Crystal, Symmetry, Method, Remark, Total magnetic moment [μB/formula unit]
BeSiC, Cmcm, r²SCAN, -, 0.00
Cu3Be2O5, P-4m2, r²SCAN+U, -, 0.00
KGdRu3Si2As, P4/nmm, r²SCAN, the magnetic order is undecided, 7.22
Fe2Co7Pt3, Cm, r²SCAN, another spin order may be lower, 19.64
PdV2F12, R-3, r²SCAN+U+rVV10, -, 0.00
Zr2PbSi3, Pmmn, r²SCAN, -, 0.00
HgTaO3, P41212, r²SCAN, -, 0.00
ZnBr2, R-3m, r²SCAN+rVV10, -, 0.00